Computed values

| Crystal | Symmetry | Method | Result |
|---|---|---|---|
| K2SiTe5 | I4/mcm, No. 140 | r²SCAN | conventional cell volume (Z = 4) 1115 Å³ |
| AuCu2Ag | P4/mmm | GGA-PBEsol | conventional cell volume 56.44 Å³; number of atoms in the cell 4 |
| Ca3Ga4O9 (calcium gallium oxide) | Cmm2, No. 35 | r²SCAN | conventional cell volume 1278 Å³; number of atoms in the cell 96 |
| Cs2(SH)(SeH) | P4/m | r²SCAN+rVV10 | conventional cell volume 633.8 Å³; number of formula units Z 4; volume per atom 26.41 Å³ |
| MgCd3S2Se2 | Pm, No. 6 | GGA-PBEsol | conventional cell volume 206.6 Å³; number of atoms in the cell 8 |
| Fe-Ni-Ir compound FeNi2Ir | I-4m2, No. 119 | r²SCAN | conventional cell volume (Z = 2) 95.44 Å³ |
| Sr3ZnO4 (strontium zinc oxide) | Pm-3m, No. 221 | HSE | conventional cell volume 125.0 Å³; number of atoms in the cell 8 |
| BaCuGe3 (barium copper germanide) | I4mm, No. 107 | GGA-PBEsol | conventional cell volume (10 atoms) 204.8 Å³ |
| LuPa2O6 | Immm | r²SCAN | conventional cell volume (18 atoms) 233.8 Å³ |
| L12 VRh3 | - | HSE | conventional cell volume 52.82 Å³; number of atoms in the cell 4 |
| Cr5Ge3 | I4/mcm | PBE+D3 | conventional cell volume (Z = 4) 397.4 Å³; volume per atom 12.42 Å³ |
| alpha-WO3 | P4/ncc, No. 130 | SevenNet-0 (machine-learned potential) | conventional cell volume 230.4 Å³; number of atoms in the cell 16 |